We ran derived from AMSET without the carriers' screening of phonons (r2SCAN's bands fitted to HSE06's, with spin-orbit coupling), and from the phonons' Boltzmann equation (r2SCAN+rVV10) on ordered KTe₀.₅Se₁.₅ in P2₁/c and found that its peak figure of merit with holes at 300 K for the calculated lattice is 0.0198.